Simulation summary

Cu2HgIn2S5 (space group Cm, monoclinic), p-type transport / r²SCAN with spin–orbit coupling (remark: The undoped crystal's own electrons and holes change the coefficient by 10 μV/K or more up to 10¹⁹ per cm³ at 300 K, up to 10²⁰ at 600 K and up to 10²⁰ at 900 K, and the second set's often at heavier doping and lower temperature too. Those values, of which some even have their sign reversed, hang on the gap, and on giving electrons and holes the same relaxation time. r2SCAN can close a real gap) / Seebeck coefficient S at T = 900 K and doping concentration 1e+18 cm⁻³ -60 uV/K / Seebeck coefficient S at T = 900 K and doping concentration 1e+19 cm⁻³ -42 uV/K / Seebeck coefficient S at T = 900 K and doping concentration 1e+20 cm⁻³ 117 uV/K / Seebeck coefficient S at T = 900 K and doping concentration 1e+21 cm⁻³ 125 uV/K
N-doped NiSi(100)/Si(111) interface (N on Si site), 1.3 × 10¹⁴ atoms per square centimeter / DFT-HSE06 (remark: another sort of site lies lower; the contact is strongly strained; an idealized interface; the same calculation in r2SCAN failed its lab check) / interfacial segregation energy relative to bulk NiSi -3.65 eV
LaZnFeTiO6 (space group Pc, monoclinic) / r²SCAN+U / La 5d electron count per atom (filled states) 1.2 / DOS-weighted average of E − E_VBM over occupied La 5d states -2.99 eV / La 4f electron count per atom (filled states) 0.2 / DOS-weighted average of E − E_VBM over occupied La 4f states -1.95 eV / Zn 3d electron count per atom (filled states) 9.9 / DOS-weighted average of E − E_VBM over occupied Zn 3d states -4.84 eV
TaNb8 (space group I4/mmm, tetragonal), isolated Ru solute atom / DFT-r2SCAN / dilute heat of solution of Ru -1.15 eV / dissolution energy of ruthenium at saturation 0.27 eV / Ru solute misfit volume ΔV -5.8 Å³
EuRhGe3(100) (space group I4mm, tetragonal), terminated by EuRhGe3 over EuRhGe3 / DFT-r2SCAN / average surface stress (f_xx + f_yy)/2 (positive in tension) 1.7 N/m
VSnSb (space group Fddd, orthorhombic) / DFT-r2SCAN / V_zz at the V nucleus -2.85 ×10²¹ V/m² / electric field gradient asymmetry η at the vanadium nucleus 0.79 / absolute value of the nuclear quadrupole coupling constant of vanadium 3.58 MHz / frequency of the uppermost V NQR line 0.715 MHz / V_zz at the Sn nucleus -21.2 ×10²¹ V/m² / electric field gradient asymmetry η at the tin nucleus 0.23
Sc5Sb4Te (space group I4/m, tetragonal) / PBEsol with spin–orbit coupling / plasma energy ħω_p 3.4 eV / Fermi-surface rms of the electron group velocity 0.62 ×10⁶ m/s / sum of the spin-up and spin-down DOS at the Fermi energy 0.28 per eV per atom / electron-phonon coupling parameter λ_ep 0.16 / electron–phonon transport coupling constant λ_tr 0.19 / phonon energy at which the cumulative transport electron-phonon coupling reaches half its total 23 meV
fergusonite TbTaO4 / DFT-HSE06 / optical permittivity ε_opt 4.10 / index of refraction 2.02 / optical anisotropy Δn 0.107 / normal-incidence reflectivity from ε_∞ 0.115 / electronic polarizability 9.00 Å³ per formula unit
VNiGa2 (space group P4/mmm, tetragonal) / DFT-r2SCAN / plasma energy 3.30 eV / RMS Fermi velocity 4.07 ×10⁵ m/s / product of resistivity and mean free path 19.8 ×10⁻¹⁶ Ω m² / smallest principal plasma frequency 3.21 eV / maximum Drude plasma frequency 3.48 eV / resistivity–mean free path product along the best axis 18.5 ×10⁻¹⁶ Ω m²
orthorhombic YFeO3 / HSE06+D3 / E_form -2.8 eV atom⁻¹
Ca2YRh (space group Amm2, orthorhombic) / r²SCAN+rVV10 / ρλ product along the least favorable axis 31.6 ×10⁻¹⁶ Ω m²
ScInSeS (space group R3m) / DFT-r2SCAN (remark: signs depend on the cell's orientation) / electronic term of the EO tensor element r33 2.47 pm/V / electronic term of the EO tensor element r22 -1.00 pm/V / electronic term of the EO tensor element r13 -0.22 pm/V / electronic term of the EO tensor element r51 -0.21 pm/V